Simulation summary

## titanium platinum gallium antimonide (Ti2Pt2GaSb) [I-42d], temperature: 600 K
DFT (r2SCAN) results
frequency below which heat is carried in 100 nm grains (50%): 65 cm-1
frequency below which heat is carried in 100 nm grains (90%): 121 cm-1

## Hf4C3O [Cmmm]
DFT (r2SCAN) results
density: 12.92 g/cm³
energy above competing phases: 27 meV/atom
cohesive energy: 7.93 eV/atom
states at Fermi level: 0.20 per eV per atom

## Fe3In [P63/mmc], (0001) surface, 8.4 Å film
DFT-PBEsol results
work function: 4.71 eV

## scandium zirconium molybdenum oxide (Sc2ZrMoO8) [Cmmm]
DFT (r2SCAN) results
elastic constant (C44): 76.3 GPa
elastic constant (C55): 113 GPa
elastic constant (C66): 34.2 GPa

## zirconium copper phosphide (Zr6CuP2) [P-62m]
WC results
remark: doubtful: it includes the strain energy of another functional's geometry
formation energy: -0.78 eV per atom

## Ti-Co-Cu compound Ti4Co3Cu [Pmmm], applied [100]–[010] shear of +4.5%
PET-OMat-S (machine-learned potential) results
lowest optical phonon at the zone centre (negative if imaginary): -33.35 cm⁻¹

## CaCu5-type YNi5
DFT (r2SCAN) results
thermal expansion at 300 K (a): 12.3 ppm/K
thermal expansion at 300 K (b): 12.3 ppm/K
thermal expansion at 300 K (c): 7.4 ppm/K

## dysprosium erbium yttrium nitride (DyErY2N4) [P2/m]
DFT (r2SCAN) results
volume: 14.5 Å³ per atom